Q: What does r2SCAN+D3(BJ) give for trigonal CI2Sc2 [P-3m1, no. 164]?
A: The volume of the unit cell (Z = 1) is 115.6 Å³ and the volume per atom is 23.13 Å³.

Q: What does r2SCAN give for hexagonal As2NiZr2 [P63/mmc, no. 194]?
A: The volume of the unit cell (Z = 2) is 175.2 Å³ and the volume per atom is 17.52 Å³.